First-principles data

Calculations on BaScAsH2 [#63] with r2SCAN meta-GGA yield a hull distance of 0.0 meV atom⁻¹, a cohesive energy of 3.79 eV atom⁻¹ and a ρ of 4.58 g/cm³.
Calculations on CsLiGeF6 [#149] (+3% biaxial strain in the (0001) plane) with r2SCAN meta-GGA yield a total energy per atom referenced to zero strain of 4.602 meV atom⁻¹ and an average in-plane stress (tensile positive) of 1.393 GPa.
With r2SCAN meta-GGA, we obtain for Ti12NbSn3 [#47] a Drude plasma frequency of 2.10 eV, an RMS Fermi velocity of 1.78 ×10⁵ m/s, a ρ0λ product of 21.9 ×10⁻¹⁶ Ω m², a minimum plasma frequency of 1.70 eV, a largest principal plasma frequency of 2.37 eV and a ρλ along the most favorable axis of 17.9 ×10⁻¹⁶ Ω m².
With r²SCAN+rVV10, we obtain for amorphous Nb78Ga15Ti7 oxide (remark: a learned potential made the glass; the cells have voids) a clamped-ion relative permittivity of 4.49 and a total static dielectric constant of 22.8.
With HSE06+SOC, we obtain for gamma-indium monoselenide [#160] a Seebeck coefficient along a at zero doping and T = 600 K of -828 uV/K, a Seebeck coefficient along a at zero doping and T = 900 K of -559 uV/K and a Seebeck coefficient along c at zero doping and T = 900 K of -16 uV/K.
Calculations on ordered Ba0.75Ca0.25Te [#123] with PET-OMAD-S+D3(BJ) (machine-learned potential) yield a lowest ω_opt(Γ) (< 0 if imaginary) of 27.28 cm⁻¹.
Calculations on electrons in YbZn2As2 [#164] with HSE06+SOC yield a maximum power factor per unit relaxation time (PF/τ) for Seebeck magnitudes ≥ 100 μV/K at 300 K of 13 ×10¹⁰ W/(m K² s).
With HSE06+SOC, we obtain for holes in Zn4(P2S6)3 [C2/m] a (S²σ/τ)_max at T = 300 K of 7.7 ×10¹⁰ W/(m K² s), a (S²σ/τ)_max at T = 600 K of 12 ×10¹⁰ W/(m K² s) and a (S²σ/τ)_max at T = 900 K of 13 ×10¹⁰ W/(m K² s).
Calculations on AgZnPS4 [#82] with r2SCAN meta-GGA yield an average atomic basin volume of silver from Bader analysis of 21.3 Å³, an average atomic basin volume of zinc from Bader analysis of 13.4 Å³, an average atomic basin volume of phosphorus from Bader analysis of 10.5 Å³ and an average atomic basin volume of sulfur from Bader analysis of 27.6 Å³.
Calculations on Sr2MnSn2O8 [#12] (at 600 K) with r²SCAN+U yield a κph ∥ a of 3.7 W/m-K, a κL along b of 5.6 W/m-K and a LTC along the c-axis of 4.9 W/m-K.
Calculations on K2CaPbO4 [#10] with DD-RSH-CAM+SOC yield a calculated VBM–CBM gap of 3.77 eV.
Calculations on CaNi2Al3 [P6/mmm] with r2SCAN meta-GGA yield an average partial charge on calcium by Bader partitioning of 1.36 e, an average partial charge on nickel by Bader partitioning of -2.18 e and an average partial charge on aluminum by Bader partitioning of 1.00 e.
With r2SCAN meta-GGA, we obtain for TaGa2Ge2 [#63] a ρ of 8.42 g/cm³, a signed distance to the hull of all other phases (positive above) of 75 meV atom⁻¹, a cohesive energy of 4.36 eV atom⁻¹ and a DOS at the Fermi level of 0.24 per eV per atom.
Calculations on RaCr5Se8 [#12] with r2SCAN meta-GGA yield a Drude plasma frequency of 1.03 eV, an RMS Fermi velocity of 1.62 ×10⁵ m/s, a ρ0λ product of 80.9 ×10⁻¹⁶ Ω m², a minimum plasma frequency of 0.76 eV, a largest principal plasma frequency of 1.36 eV and a ρλ along the most favorable axis of 50.0 ×10⁻¹⁶ Ω m².
Calculations on Al migration by the interstitial mechanism in GeO2 (α-quartz, charge +1) with HSE06 hybrid DFT (remark: this method missed its lab check) yield a barrier to long-range migration in 3D of 2.71 eV.
With r2SCAN meta-GGA, we obtain for Y2FeNi [#38] a Drude plasma frequency of 2.27 eV, an RMS Fermi velocity of 2.71 ×10⁵ m/s, a ρ0λ product of 29.8 ×10⁻¹⁶ Ω m², a minimum plasma frequency of 1.16 eV, a largest principal plasma frequency of 3.13 eV and a ρλ along the most favorable axis of 16.0 ×10⁻¹⁶ Ω m².